DFT results

Cu3Al5 in Amm2, #38 / EAM (force field) (remark: doubtful: it relaxed to a cell whose proportions differ from the given one's by over 8%) / volume of the conventional unit cell (16 atoms): 240.6 Å³
Ti3Li in P4/mmm / rMS-RPBEl / unit cell volume (Z = 1): 73.75 Å³
Ca2LaYGa4SiGe3 in Cm, #8 / DFT-PBEsol / volume of the unit cell (Z = 2): 519.8 Å³ / volume per atom: 21.66 Å³
Zr4PtGa3 in Imm2, #44 / DFT (r2SCAN) / volume of the unit cell (Z = 2): 309.1 Å³
C6H18N4O4 in P21/c / r²SCAN+rVV10 / cell volume V (Z = 2): 506.9 Å³
rhombohedral NdOF in R-3m, #166 / DFT-PBEsol / volume of the conventional unit cell (hexagonal axes, Z = 6): 258.0 Å³ / volume per atom: 14.33 Å³
MnHfF6 in Cmcm, #63 / r²SCAN+U / cell volume: 608.3 Å³ / number of atoms in the cell: 32
CsBr3 in R-3m, #166 / PET-OMat-S (machine-learned potential) / volume of the conventional unit cell (hexagonal axes, 12 atoms): 732.5 Å³
La3YSb2 in P-4m2 / DFT-PBEsol / unit cell volume: 185.9 Å³ / number of formula units Z: 1
Ga3Al2As4Sb in Cm, #8 / PET-MAD-S 1.6 (machine-learned potential) / unit cell volume: 480.4 Å³ / number of atoms in the cell: 20
Mg7Be16N15 in C2/m, #12 / SCAN / volume of the conventional unit cell: 1143 Å³ / number of formula units Z: 4
Ru2RhPt in P2/m, #10 / DFT-PBEsol / unit cell volume: 55.10 Å³ / number of formula units Z: 1